formula, space group, theory, remark, result
CaMgO2, "P4/nmm, tetragonal", PBEsol, -, unit cell volume (8 atoms) 100.8 Å³
Al7NP3As3, "R3m, rhombohedral", r2SCAN, -, "unit cell volume (hexagonal axes, 42 atoms) 839.5 Å³; volume per atom 19.99 Å³"
LaAl3S6, "R3, rhombohedral", PBEsol, -, unit cell volume (hexagonal axes) 571.4 Å³; number of formula units Z 3; volume per atom 19.05 Å³
FrBaNbS4, "P2_1/m, monoclinic", r2SCAN+rVV10, -, unit cell volume 450.4 Å³; number of atoms in the cell 14
MoVAl, "I4mm, tetragonal", PBEsol, -, unit cell volume (Z = 2) 87.32 Å³
Ca2FeOsO6, "P2_1, monoclinic", r2SCAN+U, -, unit cell volume 457.2 Å³; number of formula units Z 4; volume per atom 11.43 Å³
MgYCu2, "P6_3/mmc, hexagonal", SOGGA11, -, unit cell volume 159.5 Å³; number of atoms in the cell 8
Zr(AsO4)F, "C2/m, monoclinic", r2SCAN, -, unit cell volume 364.0 Å³; number of atoms in the cell 28
WNbSi2, "Immm, orthorhombic", PBEsol, -, unit cell volume (8 atoms) 118.5 Å³
CdZnTe2, "P-4m2, tetragonal", LDA, -, unit cell volume 121.6 Å³; number of formula units Z 1
Zn2TeS, "P-4m2, tetragonal", LDA, -, unit cell volume 89.49 Å³; number of atoms in the cell 4
HfTi3N5, C2/m, r2SCAN, -, unit cell volume 365.8 Å³; number of formula units Z 4
Fe2MnPd, Fm-3m, PBEsol, doubtful, unit cell volume (16 atoms) 198.0 Å³
TiFeCoGa, "F-43m, cubic", MACE-MPA-0 (machine-learned potential), -, unit cell volume 196.9 Å³; number of formula units Z 4
UMoO6, "P-1, triclinic", r2SCAN+rVV10, -, unit cell volume 460.8 Å³; number of formula units Z 4; volume per atom 14.40 Å³
Ba2AlNbO6, "P4/mmm, tetragonal", MACE-MPA-0 (machine-learned potential), -, unit cell volume (Z = 1) 134.2 Å³; volume per atom 13.42 Å³
La6SnS5, "C2/m, monoclinic", r2SCAN+rVV10, -, unit cell volume 647.0 Å³; number of formula units Z 2
NaLi2InP2, "P-3m1, trigonal", r2SCAN, -, unit cell volume 108.1 Å³; number of formula units Z 1
Ag2BiSbSe4, P2/m, SCAN0, -, unit cell volume (Z = 1) 192.6 Å³
In3AlN4, "R3m, rhombohedral", HSE06, -, unit cell volume (hexagonal axes) 340.0 Å³; number of formula units Z 3
SrMg2Ag4, "I4/mmm, tetragonal", PET-OMAD-S (machine-learned potential), -, unit cell volume (Z = 2) 288.5 Å³; volume per atom 20.60 Å³
Ca3Pt3Tl2Pb, "Amm2, orthorhombic", r2SCAN, -, unit cell volume 415.1 Å³; number of formula units Z 2
MgCdSeTe, "Pmm2, orthorhombic", r2SCAN, -, unit cell volume (4 atoms) 123.5 Å³
MnP-type PdSn, -, PET-MAD-S 1.6 (machine-learned potential), -, unit cell volume (8 atoms) 156.5 Å³